Calculated properties

Calculations on orthorhombic SmMnO₃ with DFT-r2SCAN yield a unit cell volume of 234.2 Å³ and a number of formula units Z of 4.

With DFT-PBEsol, we obtain for monoclinic Cd2 Mg2 Se5 Te3 Zn4 in Pm a volume of the conventional unit cell of 431.4 Å³ and a number of atoms in the cell of 16.

Calculations on rhombohedral Bi2 Ga5 P1 Sb2 in R3m with DFT-PBEsol yield a unit cell volume (hexagonal axes) of 839.7 Å³ and a number of formula units Z of 3.

Calculations on CsKLiAlH6 in F-43m with SevenNet-0+D3(BJ) (machine-learned potential) yield a unit cell volume (40 atoms) of 503.7 Å³.